r²SCAN run on BaMg4Si3 [P4/mmm], (113) surface finished: E_surf = 0.87 J m-2
r²SCAN run on platinum monogermanide [P63/mmc, No. 194] finished: K0 = 167 GPa
r2SCAN + spin-orbit coupling run on melilite-type Ba2CdGe2O7 finished: spin splitting ΔEVB = 0.00 meV, spin splitting ΔCB = 0.00 meV
r²SCAN run on SrRuO4F [C2/m, No. 12] finished: electron effective mass m* = 14.00 m_e
r²SCAN run on VNi15Sn4 [P4/mmm, No. 123] finished: ħω_p (intraband, unscreened) = 1.82 eV, minimum unscreened ħω_p over polarizations = 1.37 eV, lowest plasmon frequency = 16.34 eV, Q_LSP (−ε′/ε″) at 633 nm = 0.47, solar absorptivity of the opaque material = 34 %, T_lum (film thickness 10 nm) = 21 %
GGA-PBEsol run on Sc2Ir5AlB2 [P4/mbm], compare: mixture finished: V0 (PBEsol) = 13.09 A^3/atom, energy of formation ΔEf (GGA-PBEsol) = -0.930 eV per atom
r²SCAN run on NaCuCdF6 [P-31c, No. 163] finished: E_hull = 16 meV/atom, cohesion energy = 3.51 eV per atom, crystal density = 4.35 g/cm3
r2SCAN+U run on VP4O12 [Pbcn, No. 60] finished: depth of the opposite-spin VBM below the overall VBM = 0.95 eV, opposite-spin CBM relative to the overall CBM = 0.78 eV
r²SCAN run on LaCu4 [I-4m2, No. 119] finished: bare plasma frequency ωpl = 1.84 eV, Fermi-surface rms average of vF = 2.29 ×10⁵ m/s, ρ0λ product = 35.7 ×10⁻¹⁶ Ω m², lowest free-carrier plasma energy = 1.82 eV, maximum plasma energy ħω_p = 1.88 eV, ρ0λ along the best axis = 32.9 ×10⁻¹⁶ Ω m²
r2SCAN with HSE06 band edges run on ordered Sr0.25Ca0.75HfO3 [Pm, No. 6], oxygen-site nitrogen (N_O), 2c site (0.69, 0.31, 0.66) (remark: further charges may be stable) finished: 300 K emission peak width (FWHM) for capture of a CBM electron by the 0 charge state = 0.69 eV
Boltzmann equation in PET-MAD, on a structure that the potential relaxed and DFT didn't, with Al's mass set to 39.5 run on AlPON2 [C2/m, No. 12], temperature: 300, grain: 20, mass of: Al, mass: 39.5 finished: relative coherence contribution to the lattice thermal conductivity at 300 K (BTE, machine-learned potential, mass of one element modified) = 0.54 %, MLP-BTE ratio of four-phonon to total scattering for heat-conducting modes at T = 300 K, with the mass of one atomic species altered = 3.0 %, mean free path Λ50 at which the normalized cumulative κ_lat reaches 0.5 (BTE with an ML potential, one element's mass modified, T = 300 K) = 101.1 nm, lattice thermal conductivity along the a axis at 300 K from the Boltzmann transport equation using a machine learning interatomic potential, with the mass of one element altered = 37.39 W/mK, BTE-calculated LTC along the b axis at 300 K using a machine-learned force field with one element assigned a different mass = 69.44 W/mK, κ_lat,c (300 K, BTE, ML potential, mass substitution on one element) = 49.83 W/mK
r²SCAN run on YGa6 [P4/nbm, No. 125] finished: crystal density = 6.38 g/cm3, cohesion energy = 3.37 eV per atom, D(EF) = 0.146 per eV per atom
r2SCAN+U+rVV10 shifted to the HSE06 gap run on Tl2MoOF5 [I4mm, No. 107] finished: refractive index extrapolated to infinite wavelength = 1.86, ε∞ = 3.46, RI at 589 nm = 1.90, Δn (long-wavelength limit) = 0.136, double refraction for 589 nm light = 0.151, Abbe number = 26
r2SCAN+D3(BJ)-ATM run on IrSnSe4 [P2/m, No. 10] finished: ΔEf = -0.42 eV per atom
r2SCAN with HSE06 band edges run on Lu6Ge4O17 [P2/c, No. 13], oxygen-site fluorine (F_O), Wyckoff position 4g (0.49, 0.42, 0.61) finished: (+/−) defect level above the top of the valence band = 4.29 eV, (+/−) defect level below the bottom of the conduction band = 1.09 eV
r²SCAN run on Mg3RhIr2Sn3 [P-62m, No. 189] finished: electric field gradient Vzz at Mg = -1.06 ×10²¹ V/m², quadrupole asymmetry parameter for magnesium = 0.24, Mg quadrupolar coupling constant CQ (absolute value) = 5.09 MHz, highest Mg NQR frequency = 1.51 MHz, electric field gradient Vzz at Rh = 10.2 ×10²¹ V/m², quadrupole asymmetry parameter for rhodium = 0.00